| Crystal | Space group | Functional | Result |
|---|---|---|---|
| Ca(SCN)2·4H2O | P3221 | DFT-HSE06 | high-frequency dielectric constant 2.62; n 1.62; birefringence magnitude 0.007; reflectance R (hν < E_g) 0.056; electronic contribution to the polarizability 18.5 Å³ per formula unit |
| InGaSn2 | P4/mmm | DFT-r2SCAN | electric field gradient V_zz at Ga 0.29 ×10²¹ V/m²; Ga quadrupolar asymmetry parameter η_Q 0.00; Ga quadrupolar coupling constant C_Q (absolute value) 1.18 MHz; highest NQR transition frequency for Ga 0.590 MHz; electric field gradient V_zz at Sn 2.21 ×10²¹ V/m²; Sn quadrupolar asymmetry parameter η_Q 0.08 |
| hexagonal Sb2Te | - | r2SCAN+rVV10 | ⟨ω_ph⟩ 94 1/cm; Debye temperature Θ_D based on the mean phonon frequency ⟨ω⟩ 181 K; width of the largest phonon bandgap 0 1/cm; zero-point energy 17.6 meV atom⁻¹; specific heat at constant volume at 298 K 0.198 J g⁻¹ K⁻¹ |
| Bi6PuO12 | P-1 | r2SCAN+U | n(Bi 6s) per atom summed over filled states 1.7; normalized first moment of the occupied Bi 6s projected density of states about the VBM -8.15 eV; n(Bi 6p) per atom summed over filled states 1.3; normalized first moment of the occupied Bi 6p projected density of states about the VBM -3.53 eV; n(Pu 6d) per atom summed over filled states 1.6; normalized first moment of the occupied Pu 6d projected density of states about the VBM -3.81 eV |